Formula	Space group	Theory	Remark	Result
TaMn2Fe2Cd	C2	DFT (PBEsol)	another spin order may be lower	net moment 4.64 μB/formula unit
ZrScCo4Al2	P4/mmm	DFT (PBEsol)	another spin order may be lower	total spin moment 1.04 μB per formula unit
Ni6Pd8In	Fmmm	DFT (r2SCAN)	the magnetic order is undecided	total spin moment 5.84 μB per formula unit
Sb2OSe2	C2/m	vdW-DF3-opt2	-	total spin moment 0.00 μB/formula unit